{"formula": "hexagonal RbNaS", "sg": "No. 187", "xc": "DFT (r2SCAN)", "crystallographic density Dx [g/cm^3]": 2.608, "mean nearest-neighbor separation [Å]": 2.984, "unit-cell parameter a [Å]": 4.639, "length of lattice vector c [Å]": 4.800, "mean bond length between the Na site and its 3 nearest neighbours [Å]": 2.678}